Calculated properties

YCuSe2 (space group P21/c) by r2SCAN shifted to the HSE06 gap -> refractive index at long wavelengths 2.96, electronic permittivity 8.76, refractive index at 589 nm 3.40, birefringence at long wavelengths 0.114, birefringence at 589 nm 0.265, onset of direct absorption at 1 per μm 1.84 eV
Rb3Y2UTe6 (space group C2/m) by r2SCAN+rVV10 shifted to the HSE06 gap -> refractive index at long wavelengths 2.42, electronic permittivity 5.84, refractive index at 589 nm 2.37, birefringence at long wavelengths 0.191, birefringence at 589 nm 0.003, onset of direct absorption at 1 per μm 1.44 eV